Simulation summary

* BaMgCu2Si2 in P-3m1: r2SCAN+SOC conventional cell volume (6 atoms) 117.2 Å³
* monoclinic rubidium tin trichloride in P2_1/m: DFT-LDA unit cell volume (10 atoms) 288.7 Å³, volume per atom 28.87 Å³
* trigonal O6Sn2Ti in P-31c: rigid-ion Morse (force field) conventional cell volume 205.0 Å³, number of atoms in the cell 18
* chalcopyrite zinc germanium arsenide: DFT-LDA cell volume (16 atoms) 352.5 Å³
* orthorhombic CoFeNiPt in Pmmm: DFT (PBEsol) unit-cell volume 47.65 Å³, number of atoms in the cell 4
* orthorhombic Nb3TaW3 in Cmcm: DFT (PBEsol) (remark: doubtful: it relaxed to a cell whose proportions differ from the given one's by over 8%) volume of the conventional unit cell (28 atoms) 464.5 Å³
* orthorhombic CaF6Po in Pmn2_1: HSE06 hybrid DFT unit cell volume (16 atoms) 213.4 Å³, volume per atom 13.34 Å³
* tetragonal Hf2LaNi in P4/mmm: r2SCAN+rVV10 unit cell volume 84.10 Å³, number of formula units Z 1, volume per atom 21.02 Å³
* cubic Ca2FeMoO6 in Fm-3m: DFT (PBEsol) cell volume (40 atoms) 469.2 Å³
* monoclinic Bi4CaLi8Sr in P2/m: MACE-MPA-0 (machine-learned potential) unit cell volume 333.1 Å³, number of formula units Z 1
* rhombohedral AlAs4Ga3 in R3m: r2SCAN meta-GGA unit-cell volume (hexagonal axes) 546.9 Å³, number of formula units Z 3
* hexagonal AsO6SrTa in P-6c2: r2SCAN meta-GGA volume of the unit cell (Z = 2) 243.9 Å³, volume per atom 13.55 Å³
* fcc iridium: rMS-RPBEl unit cell volume 55.94 Å³, number of atoms in the cell 4
* rhombohedral Ba7HfO21Sn6 in R-3: HSE06 hybrid DFT unit-cell volume (hexagonal axes, 105 atoms) 1477 Å³
* tetragonal RbZn11 in I4_1/amd: r2SCAN meta-GGA conventional cell volume 791.0 Å³, number of atoms in the cell 48
* rhombohedral cadmium chloride in R-3m: r2SCAN+rVV10 volume of the conventional unit cell (hexagonal axes) 222.0 Å³, number of formula units Z 3, volume per atom 24.66 Å³
* hexagonal CrN2Zr in P-6: r2SCAN meta-GGA conventional cell volume 130.0 Å³, number of atoms in the cell 12, volume per atom 10.83 Å³
* rhombohedral La2MgO6Ti in R-3: DFT (PBEsol) volume of the conventional unit cell (hexagonal axes, 30 atoms) 358.8 Å³, volume per atom 11.96 Å³
* monoclinic HfN2Sn in P2_1/m: r2SCAN meta-GGA conventional cell volume (Z = 2) 137.0 Å³
* tetragonal AgCu5Mo2Ti2 in P4mm: r2SCAN meta-GGA conventional cell volume 140.8 Å³, number of formula units Z 1
* triclinic O12PbSn7 in P1: r2SCAN meta-GGA cell volume V (Z = 1) 287.3 Å³
* orthorhombic Cu2GeHgS2Se2 in Fmm2: r2SCAN+D3(BJ)-ATM unit-cell volume (32 atoms) 679.8 Å³
* tetragonal CsKMg2Sb2 in P4mm: DFT (PBEsol) unit cell volume 203.0 Å³, number of formula units Z 1
* tetragonal magnesium hafnate in I4/mcm: DFT-LDA volume of the conventional unit cell (Z = 4) 236.1 Å³